With HSE06 with spin–orbit coupling, we obtain for conduction electrons in Ca2GaAlO5 (Ima2) a maximum S²σ/τ at room temperature of 2.7 ×10¹⁰ W/(m K² s), a maximum S²σ/τ at 600 K of 7.5 ×10¹⁰ W/(m K² s) and a maximum S²σ/τ at 900 K of 13 ×10¹⁰ W/(m K² s).

With r2SCAN with spin–orbit coupling, we obtain for holes in KNdTe2 (R-3m) a maximum S²σ/τ at room temperature of 3.3 ×10¹⁰ W/(m K² s), a maximum S²σ/τ at 600 K of 9.8 ×10¹⁰ W/(m K² s) and a maximum S²σ/τ at 900 K of 18 ×10¹⁰ W/(m K² s).

Calculations on electrons in Cu2SnS3 (Cmc21) with HSE06 with spin–orbit coupling yield a maximum S²σ/τ at room temperature of 1.4 ×10¹⁰ W/(m K² s), a maximum S²σ/τ at 600 K of 8.3 ×10¹⁰ W/(m K² s) and a maximum S²σ/τ at 900 K of 17 ×10¹⁰ W/(m K² s).

With r2SCAN with spin–orbit coupling, we obtain for conduction electrons in Ta2NbO7F (Cmmm) a peak τ-scaled power factor σS²/τ at room temperature under the constraint abs(S) ≥ 100 μV K⁻¹ of 11 ×10¹⁰ W/(m K² s).

With HSE06 with spin–orbit coupling, we obtain for holes in Ba3Ag2Te4 (C2/m) a peak τ-scaled power factor σS²/τ at room temperature under the constraint abs(S) ≥ 100 μV K⁻¹ of 5.6 ×10¹⁰ W/(m K² s).

Calculations on holes in CaCu2O4 (Pmna) with r2SCAN with spin–orbit coupling (remark: The undoped crystal's own electrons and holes change the coefficient by 10 μV/K or more up to 10¹⁹ per cm³ at 900 K, and the second set's often at heavier doping and lower temperature too. Those values, of which some even have their sign reversed, hang on the gap, and on giving electrons and holes the same relaxation time. r2SCAN usually makes a gap too narrow) yield a maximum S²σ/τ at room temperature of 14 ×10¹⁰ W/(m K² s), a maximum S²σ/τ at 600 K of 25 ×10¹⁰ W/(m K² s) and a maximum S²σ/τ at 900 K of 28 ×10¹⁰ W/(m K² s).

With r2SCAN with spin–orbit coupling, we obtain for conduction electrons in monoclinic Ga2S3 a maximum S²σ/τ at room temperature of 13 ×10¹⁰ W/(m K² s), a maximum S²σ/τ at 600 K of 27 ×10¹⁰ W/(m K² s) and a maximum S²σ/τ at 900 K of 41 ×10¹⁰ W/(m K² s).

Calculations on holes in Ag2MgSnSe4 (I-42m) with r2SCAN with spin–orbit coupling (remark: The undoped crystal's own electrons and holes change the coefficient by 10 μV/K or more up to 10¹⁸ per cm³ at 600 K and up to 10¹⁹ at 900 K, and the second set's often at heavier doping and lower temperature too. Those values, of which some even have their sign reversed, hang on the gap, and on giving electrons and holes the same relaxation time. r2SCAN usually makes a gap too narrow. HSE06 gives these bands a gap of 0.97 eV) yield a peak τ-scaled power factor σS²/τ at room temperature under the constraint abs(S) ≥ 100 μV K⁻¹ of 11 ×10¹⁰ W/(m K² s).

Calculations on holes in Cs2PdH4 (P42/mnm) with r2SCAN with spin–orbit coupling (remark: The holes are so heavy that they may hop rather than move in bands, which the calculation assumes) yield a maximum S²σ/τ at room temperature of 9.1 ×10¹⁰ W/(m K² s), a maximum S²σ/τ at 600 K of 8.1 ×10¹⁰ W/(m K² s) and a maximum S²σ/τ at 900 K of 6.7 ×10¹⁰ W/(m K² s).

Calculations on holes in RuIn3 (P42/mnm) with HSE06 with spin–orbit coupling yield a peak τ-scaled power factor σS²/τ at room temperature under the constraint abs(S) ≥ 100 μV K⁻¹ of 9.1 ×10¹⁰ W/(m K² s) and a peak τ-scaled power factor σS²/τ at 600 K under the constraint abs(S) ≥ 100 μV K⁻¹ of 30 ×10¹⁰ W/(m K² s).

Calculations on holes in Ba2SrTe3 (P-3m1) with r2SCAN with spin–orbit coupling yield a maximum S²σ/τ at room temperature of 6.1 ×10¹⁰ W/(m K² s).

Calculations on holes in ordered Hf0.5Zr0.5O2 (I41md) with HSE06 with spin–orbit coupling yield a maximum S²σ/τ at room temperature of 5.7 ×10¹⁰ W/(m K² s), a maximum S²σ/τ at 600 K of 16 ×10¹⁰ W/(m K² s) and a maximum S²σ/τ at 900 K of 30 ×10¹⁰ W/(m K² s).

With r2SCAN with spin–orbit coupling, we obtain for holes in chalcopyrite LiGaTe2 (I-42d) a peak τ-scaled power factor σS²/τ at room temperature under the constraint abs(S) ≥ 100 μV K⁻¹ of 5.3 ×10¹⁰ W/(m K² s).

Calculations on holes in Na2O2 (P-62m) with r2SCAN with spin–orbit coupling yield a maximum S²σ/τ at room temperature of 15 ×10¹⁰ W/(m K² s), a maximum S²σ/τ at 600 K of 30 ×10¹⁰ W/(m K² s) and a maximum S²σ/τ at 900 K of 38 ×10¹⁰ W/(m K² s).

Calculations on holes in CsCl-type BaS with r2SCAN with spin–orbit coupling yield a maximum S²σ/τ at room temperature of 22 ×10¹⁰ W/(m K² s), a maximum S²σ/τ at 600 K of 67 ×10¹⁰ W/(m K² s) and a maximum S²σ/τ at 900 K of 110 ×10¹⁰ W/(m K² s).

With r2SCAN with spin–orbit coupling, we obtain for holes in ZnTe (P6422) (remark: The undoped crystal's own electrons and holes change the coefficient by 10 μV/K or more up to 10¹⁸ per cm³ at 900 K, and the second set's often at heavier doping and lower temperature too. Those values hang on the gap, and on giving electrons and holes the same relaxation time. r2SCAN usually makes a gap too narrow. HSE06 gives these bands a gap of 1.28 eV) a maximum S²σ/τ at room temperature of 6.2 ×10¹⁰ W/(m K² s), a maximum S²σ/τ at 600 K of 16 ×10¹⁰ W/(m K² s) and a maximum S²σ/τ at 900 K of 26 ×10¹⁰ W/(m K² s).

Calculations on conduction electrons in ordered Mg0.5Zn0.5Te (P3m1) with r2SCAN with spin–orbit coupling yield a maximum S²σ/τ at room temperature of 1.6 ×10¹⁰ W/(m K² s), a maximum S²σ/τ at 600 K of 6.2 ×10¹⁰ W/(m K² s) and a maximum S²σ/τ at 900 K of 21 ×10¹⁰ W/(m K² s).

Calculations on electrons in PtS4F (P-1) with HSE06 with spin–orbit coupling yield a maximum S²σ/τ at room temperature of 12 ×10¹⁰ W/(m K² s), a maximum S²σ/τ at 600 K of 24 ×10¹⁰ W/(m K² s) and a maximum S²σ/τ at 900 K of 29 ×10¹⁰ W/(m K² s).

Calculations on electrons in Mg8ZnN6 (P63/mcm) with HSE06 with spin–orbit coupling yield a maximum S²σ/τ at room temperature of 1.8 ×10¹⁰ W/(m K² s), a maximum S²σ/τ at 600 K of 5.1 ×10¹⁰ W/(m K² s) and a maximum S²σ/τ at 900 K of 9.1 ×10¹⁰ W/(m K² s).

Calculations on holes in SrGe2 (P-3m1) with r2SCAN with spin–orbit coupling (remark: The undoped crystal's own electrons and holes change the coefficient by 10 μV/K or more up to 10²⁰ per cm³ at 300 K, up to 10²⁰ at 600 K and up to 10²⁰ at 900 K, and the second set's often at heavier doping and lower temperature too. Those values, of which some even have their sign reversed, hang on the overlap, and on giving electrons and holes the same relaxation time. r2SCAN can close a real gap. HSE06 gives these bands no gap) yield a maximum S²σ/τ at room temperature of 1.0 ×10¹⁰ W/(m K² s), a maximum S²σ/τ at 600 K of 3.3 ×10¹⁰ W/(m K² s) and a maximum S²σ/τ at 900 K of 7.4 ×10¹⁰ W/(m K² s).

With r2SCAN with spin–orbit coupling, we obtain for holes in ordered CdSnSb1.5P0.5 (C2) (remark: The undoped crystal's own electrons and holes change the coefficient by 10 μV/K or more up to 10¹⁸ per cm³ at 300 K, up to 10¹⁹ at 600 K and up to 10²⁰ at 900 K, and the second set's often at heavier doping and lower temperature too. Those values, of which some even have their sign reversed, hang on the gap, and on giving electrons and holes the same relaxation time. r2SCAN usually makes a gap too narrow. HSE06 gives these bands a gap of 0.26 eV) a peak τ-scaled power factor σS²/τ at room temperature under the constraint abs(S) ≥ 100 μV K⁻¹ of 4.5 ×10¹⁰ W/(m K² s), a peak τ-scaled power factor σS²/τ at 600 K under the constraint abs(S) ≥ 100 μV K⁻¹ of 16 ×10¹⁰ W/(m K² s) and a peak τ-scaled power factor σS²/τ at 900 K under the constraint abs(S) ≥ 100 μV K⁻¹ of 35 ×10¹⁰ W/(m K² s).

Calculations on holes in SnGeTe2 (R-3m) with HSE06 with spin–orbit coupling yield a peak τ-scaled power factor σS²/τ at room temperature under the constraint abs(S) ≥ 100 μV K⁻¹ of 17 ×10¹⁰ W/(m K² s).

With HSE06 with spin–orbit coupling, we obtain for holes in C2H3AgN4 (C2/c) a maximum S²σ/τ at room temperature of 13 ×10¹⁰ W/(m K² s), a maximum S²σ/τ at 600 K of 13 ×10¹⁰ W/(m K² s) and a maximum S²σ/τ at 900 K of 12 ×10¹⁰ W/(m K² s).

With r2SCAN with spin–orbit coupling, we obtain for holes in Ag3CrO4F (P-43m) (remark: The undoped crystal's own electrons and holes change the coefficient by 10 μV/K or more up to 10¹⁸ per cm³ at 900 K, and the second set's often at heavier doping and lower temperature too. Those values hang on the gap, and on giving electrons and holes the same relaxation time. r2SCAN usually makes a gap too narrow. HSE06 gives these bands a gap of 2.45 eV) a maximum S²σ/τ at room temperature of 15 ×10¹⁰ W/(m K² s), a maximum S²σ/τ at 600 K of 32 ×10¹⁰ W/(m K² s) and a maximum S²σ/τ at 900 K of 42 ×10¹⁰ W/(m K² s).